[r2SCAN+rVV10] zinc-blende AgI(110) grown on cubic CdTe(110): work of separation = 0.55 J/m^2, closest atomic contact across the interface = 2.72 Å, dipole-induced energy shift at the interface = 0.39 eV
[strained cells' stresses (r2SCAN+rVV10)] Ag1 Al1 Be2 Te4 (I-42m, tetragonal): input longitudinal modulus for the AMSET calculation = 91 GPa
[LDA] Ge7Si3 (Imm2): me* = 0.26 mₑ
[r2SCAN+U] CoV3(PO4)6 (P1): magnetisation μ0M = 0.11 T
[HSE] Cl8 Ga2 Mn3 (C2/m, monoclinic): calculated smallest direct gap = 4.46 eV
[r2SCAN+rVV10] (0 1 0)-oriented Bi4 F10 O2 surface (P-1, triclinic): E_vac − E_VBM = 6.62 eV
[HSE] h-BN (P6_3/mmc, hexagonal), nearest-neighbor Be_{B}–H_{i} pair: magnetic moment (q = 0) = 0 μB, magnetic moment (q = -2) = 0 μB
[PET-OMAD-S (machine-learned potential)] O7 Sc1 Si2 Y1 (C2, monoclinic): VRH shear modulus G = 60.77 GPa, E_VRH = 160.0 GPa, maximum phonon frequency at Γ (simulation cell) = 1041 cm^-1, Y2Si2O7–Sc2Si2O7 mixing energy (C2/m endmembers as reference) = -0.794 meV per atom, Hill-averaged Poisson ratio = 0.316, speed of sound (longitudinal, polycrystalline) = 7.748 km/s